{"compound": "diindium trisulfide", "space_group": "#12", "method": "HSE06", "calculated band gap [eV]": 1.59, "expt.": "In2S3 (I41/amd): band gap = 2.1 eV"}
{"compound": "CaRuB4", "space_group": "Cmmm", "method": "r2SCAN", "interband ε2 at 3 eV": 13, "interband ε2 at 5 eV": 7.2}
{"compound": "Ca3CoN3", "space_group": "P63/m", "method": "r2SCAN", "average QTAIM atomic volume of Ca [Å³]": 13.3, "average QTAIM atomic volume of Co [Å³]": 14.3, "average QTAIM atomic volume of N [Å³]": 18.7}
{"compound": "Sr3As4", "space_group": "Fdd2", "system": "C on As's site, site 16b at 0.09 0.5 0.0", "method": "r2SCAN+rVV10 with HSE06 band edges", "(+/0) charge transition level above the VBM [eV]": 0.62, "(+/0) charge transition level below the CBM [eV]": 0.52, "(0/-) charge transition level above the VBM [eV]": 0.94, "(0/-) charge transition level below the CBM [eV]": 0.21}
{"compound": "CoCa₂O₃", "space_group": "#164", "method": "PBEsol", "lowest zone-center optical phonon frequency (negative if imaginary) [cm^-1]": 137.5}
{"compound": "rhombohedral Al4C3", "space_group": "R-3m", "system": "Al on C's site, site 3a at 0 0 0", "method": "r2SCAN with HSE06 band edges", "remark": "further charges may be stable", "number of unpaired electrons in the +3 charge state": 0.00, "number of unpaired electrons in the +1 charge state": 0.00, "number of unpaired electrons in the 0 charge state": 1, "number of unpaired electrons in the -1 charge state": 0.00}
{"compound": "Ge₂Te₂Se", "space_group": "#36", "method": "r2SCAN+rVV10", "remark": "has imaginary modes", "wavenumber of the most imaginary phonon mode [cm^-1]": -34, "largest phonon frequency in the Brillouin zone [cm^-1]": 213}
{"compound": "iridarsenite (iridium diarsenide)", "method": "r2SCANh", "calculated band gap [eV]": 1.38, "expt.": "optical gap = 1.0 eV (arsenopyrite type, powder, 298 K, approximate value, diffuse reflectance)"}
{"compound": "Tb₂BaTe₄", "space_group": "#62", "method": "r2SCAN+rVV10", "electron effective mass along the b axis [m₀]": 0.23, "me*[001] [m₀]": 0.61, "effective electron mass in the a direction [m₀]": 1.0}
{"compound": "Mo₃SeCl₇", "space_group": "#156", "method": "r2SCAN+U+rVV10 shifted to the HSE06 gap", "refractive index extrapolated to infinite wavelength": 2.23, "clamped-ion dielectric permittivity ε(∞)": 4.95, "refractive index at 589 nm": 2.40, "birefringence in the long-wavelength limit": 0.127, "birefringence Δn at 589 nm": 0.181, "threshold energy for direct absorption of 1 per micrometer [eV]": 2.46}
{"compound": "HfV2Ga4", "space_group": "I4/mmm", "method": "r2SCAN", "plasma frequency [eV]": 2.00, "root-mean-square Fermi velocity [×10⁵ m/s]": 3.84, "resistivity–mean free path product (ρλ) [×10⁻¹⁶ Ω m²]": 48.4, "plasma frequency along the direction where it is lowest [eV]": 1.25, "largest principal plasma frequency [eV]": 2.29, "figure of merit ρλ along the optimal transport axis [×10⁻¹⁶ Ω m²]": 37.0}
{"compound": "InTeS", "space_group": "P21/c", "method": "r2SCAN + spin-orbit coupling", "remark": "The undoped crystal's own electrons and holes change the coefficient by 10 μV/K or more up to 10¹⁹ per cm³ at 300 K, up to 10²⁰ at 600 K and up to 10²⁰ at 900 K, and the second set's often at heavier doping and lower temperature too. Those values hang on the gap, and on giving electrons and holes the same relaxation time. r2SCAN usually makes a gap too narrow. HSE06 gives these bands a gap of 0.46 eV", "Seebeck coefficient α without doping (third most conductive axis, T = 300 K) [uV/K]": -287, "Seebeck coefficient α without doping (third most conductive axis, T = 600 K) [uV/K]": -232, "Seebeck coefficient α without doping (third most conductive axis, T = 900 K) [uV/K]": -215}
{"compound": "TaSn₂Pb₄AsO₁₃", "space_group": "#4", "method": "r2SCAN", "D_calc [g/cm3]": 8.83, "signed distance to the hull of all other phases (positive above) [meV/atom]": 39, "cohesive energy [eV/atom]": 4.92}
{"compound": "BeLi₂GeO₄", "space_group": "#82", "method": "r2SCAN", "energy above the hull (EAH) [meV/atom]": 18, "cohesive energy [eV/atom]": 5.13, "D_calc [g/cm3]": 3.56}
{"compound": "EuLa₂Ge₂S₈", "space_group": "#9", "method": "r2SCAN+rVV10", "Vzz(Eu) [×10²¹ V/m²]": -11.0, "EFG asymmetry parameter η at the Eu site": 0.47, "abs(CQ) for Eu [MHz]": 241, "highest-frequency Eu NQR line [MHz]": 69.6}
{"compound": "C₇H₁₃N₅", "space_group": "#2", "method": "HSE06", "calculated band gap [eV]": 6.90}